{"compound": "triclinic Mn5In3O12", "space_group": "P1", "method": "r²SCAN+U", "E_form [eV/atom]": -1.93}
{"compound": "Zn2Sn", "space_group": "Fm-3m", "method": "HSE06", "E_form [eV/atom]": 0.13}
{"compound": "cubic TiCo4Pt", "space_group": "F-43m", "method": "r2SCAN", "E_form [eV/atom]": -0.28}
{"compound": "tetragonal Nd2PdO4", "space_group": "I4/mmm", "method": "r2SCAN", "E_form [eV/atom]": -2.77}